1. TlInSSe (R3m): GGA-PBEsol cell volume V (hexagonal axes) 297.4 Å³, number of atoms in the cell 12
2. FeAlN2 (iron aluminum nitride) (I-42d): r²SCAN unit cell volume (Z = 4) 172.6 Å³